First-principles data

crystal & symmetry & method & remark & magnetic moment per formula unit [μB] \\
\hline
Al2MnWO8 & Cmmm & HISS & other calculations of this phase find no net moment & 3.0 \\
Cu2ZnTiTe4 & P-42m & HSE06+D3 & - & 0.00 \\
KCo$_{4}$Se$_{4}$ & I4/mmm & r²SCAN & - & 0.00 \\
Co$_{2}$FeSi & Fm-3m & r2SCAN+SOC & - & 5.97 \\
Fe2Pt3MnNi2 & Pmm2 & SCAN & not the ground state & 13.28 \\
Bi2SeS5 & Cmcm & r2SCAN+rVV10 & - & 0.00 \\
CoRuSn$_{4}$ & I422 & r²SCAN & - & 0.00 \\
ScNi$_{3}$B$_{2}$ & Imma & r²SCAN & - & 0.00 \\